First-principles data

Ba3TiS5 in I4/mcm, Nb on Ti's site; HSE06 hybrid DFT (remark: further charges may be stable); trap level Et − Ev (+1/0): 1.67 eV; trap depth Ec − Et (+1/0): 0.54 eV
Ga6P3AsSb2 in P3m1; HSE06 hybrid DFT; calculated band gap: 0.4 eV